Computed values

Within OFR2, Ag2CuNTe4 (space group I-4) is found to have a DOS near E_F (about ±0.4 eV) of 0.481 states/eV per atom.